1. CaMgSi (Pnma), holes: r²SCAN with spin–orbit coupling (remark: The undoped crystal's own electrons and holes change the coefficient by 10 μV/K or more up to 10¹⁸ per cm³ at 300 K, up to 10¹⁹ at 600 K and up to 10²⁰ at 900 K, and the second set's often at heavier doping and lower temperature too. Those values, of which some even have their sign reversed, hang on the gap, and on giving electrons and holes the same relaxation time. r2SCAN usually makes a gap too narrow. HSE06 gives these bands a gap of 0.29 eV) Seebeck coefficient at 900 K (doping 1e+18 per cm³) -25 μV/K, Seebeck coefficient at 900 K (doping 1e+20 per cm³) 145 μV/K, Seebeck coefficient at 900 K (doping 1e+21 per cm³) 97 μV/K
2. Sb₄SiTe₇ (P3̄m1, no. 164), conduction-band electrons: r²SCAN with spin–orbit coupling (remark: The undoped crystal's own electrons and holes change the coefficient by 10 μV/K or more up to 10¹⁹ per cm³ at 300 K, up to 10¹⁹ at 600 K and up to 10²⁰ at 900 K, and the second set's often at heavier doping and lower temperature too. Those values, of which some even have their sign reversed, hang on the gap, and on giving electrons and holes the same relaxation time. r2SCAN usually makes a gap too narrow. HSE06 gives these bands a gap of 0.08 eV) Seebeck coefficient at 900 K (doping 1e+21 per cm³) -103 μV/K
3. La2W3O12 (C2/c), electrons: r²SCAN with spin–orbit coupling Seebeck coefficient at 900 K (doping 1e+18 per cm³) -724 μV/K, Seebeck coefficient at 900 K (doping 1e+19 per cm³) -526 μV/K, Seebeck coefficient at 900 K (doping 1e+20 per cm³) -328 μV/K, Seebeck coefficient at 900 K (doping 1e+21 per cm³) -137 μV/K
4. CuNbO3 (C2/m), electrons: HSE06 with spin–orbit coupling Seebeck coefficient at 900 K (doping 1e+18 per cm³) -770 μV/K, Seebeck coefficient at 900 K (doping 1e+19 per cm³) -572 μV/K, Seebeck coefficient at 900 K (doping 1e+20 per cm³) -373 μV/K, Seebeck coefficient at 900 K (doping 1e+21 per cm³) -165 μV/K